DFT results

r2SCAN meta-GGA gives AuIrS2 (No. 166) (at 600 K) a median mean free path of heat carriers of 56 nm, a median v_g (heat carriers) of 2.5 km s⁻¹ and a median relaxation time τ of the heat carriers of 21 ps.
DFT (PBEsol) predicts that K6O2Te (No. 162) has a lowest optical phonon frequency at Γ (imaginary shown as negative) of 17.45 cm^-1.